Simulation summary

At the PET-OMat-S (machine-learned potential) level, chalcopyrite LiInTe₂ shows a unit cell volume (Z = 4) of 546.2 Å³.